r²SCAN with HSE06 band edges predicts that Mg substituting for Al (Mg_Al) in ordered Ga0.5Al0.5F3 (R-3, no. 148) (remark: further charges may be stable) has a 0–0 transition energy for electron capture starting from charge state 0 of 5.85 eV, a Franck–Condon relaxation energy on electron trapping by the 0 charge state of 2.21 eV, an average phonon energy ⟨ħω⟩ for electron trapping at a defect of charge 0 of 45 meV, a lower limit of the Huang-Rhys parameter for electron capture at q = 0 of 48.6, a classical CC-diagram barrier to nonradiative electron trapping by a defect of charge 0 of 1.50 eV and a photoluminescence peak energy for radiative recombination of a conduction-band electron with the defect in charge state 0 of 3.64 eV.